Calculated properties

## Ga2NAs (P3m1)
MACE-MPA-0 (machine-learned potential) results
volume of the unit cell: 69.25 Å³
number of atoms in the cell: 4

## SnPb3Se3Te (R3m)
r²SCAN+SOC results
cell volume (hexagonal axes): 805.4 Å³
number of formula units Z: 3

## cubic AlB3P4 (No. 215)
r2SCAN meta-GGA results
unit-cell volume (8 atoms): 110.5 Å³
volume per atom: 13.81 Å³

## monoclinic Pt2CoNiGa3Al3 (No. 6)
PET-OMat-S (machine-learned potential) results
volume of the conventional unit cell: 152.4 Å³
number of atoms in the cell: 10
volume per atom: 15.24 Å³